Computed values

Task: estimate the MACE-MPA-0 (machine-learned potential) result for KLiO (space group F$\bar{4}$3m).
Answer: unit cell volume 205.5 Å³ and number of formula units Z 4

Q: What does DFT-LDA give for ScZrP$_{2}$ (space group R$\bar{3}$m)?
A: The unit cell volume (hexagonal axes, 12 atoms) is 210.1 Å³.

Task: estimate the r²SCAN result for Ca2BN2Cl (space group Pnma).
Answer: unit cell volume 406.8 Å³ and number of atoms in the cell 24

Task: estimate the r2SCAN+SOC result for Cu3Mo13 (space group Amm2).
Answer: unit cell volume (Z = 2) 481.1 Å³

Task: estimate the GGA-PBEsol result for Ti$_{2}$ZnGa (space group P4/mmm).
Answer: unit cell volume (4 atoms) 59.79 Å³

Q: What does r2SCAN+rVV10 give for K$_{3}$TaS$_{4}$ (space group P$\bar{4}$3m)?
A: The unit cell volume is 460.6 Å³ and the number of atoms in the cell is 8.

Task: estimate the DFT-LDA result for C15 CaPd$_{2}$ (space group Fd$\bar{3}$m).
Answer: unit cell volume 425.9 Å³ and number of atoms in the cell 24

Task: estimate the r²SCAN result for Al$_{7}$PAs$_{5}$Sb (space group R3m).
Answer: unit cell volume (hexagonal axes, Z = 3) 983.0 Å³ and volume per atom 23.41 Å³

Task: estimate the r²SCAN result for Ba$_{2}$TiFeO$_{6}$ (space group Fm$\bar{3}$m).
Answer: unit cell volume (Z = 4) 500.8 Å³

Task: estimate the GGA-PBEsol result for TiPtAu (space group I4mm).
Answer: unit cell volume (Z = 2) 94.87 Å³

Q: What does r²SCAN give for CaCd$_{2}$O$_{3}$ (space group Cmmm)?
A: The unit cell volume is 179.3 Å³ and the number of formula units Z is 2.

Task: estimate the rev-vdW-DF2 result for Ga$_{2}$PCl (space group Pmn2$_{1}$).
Answer: unit cell volume 182.7 Å³ and number of atoms in the cell 8

Task: estimate the r²SCAN result for Pb$_{2}$GeTa$_{4}$O$_{13}$ (space group P1).
Answer: unit cell volume 295.8 Å³ and number of atoms in the cell 20

Q: What does r²SCAN give for FeSbO$_{4}$ (space group I4$_{1}$md)?
A: The unit cell volume (24 atoms) is 265.0 Å³ and the volume per atom is 11.04 Å³.

Q: What does HSE06+D3(BJ) give for HfZr3Se6Te2 (space group P3m1)?
A: The unit cell volume (12 atoms) is 297.7 Å³.

Q: What does PBE+D3 give for B2 ScAg?
A: The unit cell volume is 38.74 Å³, the number of formula units Z is 1 and the volume per atom is 19.37 Å³.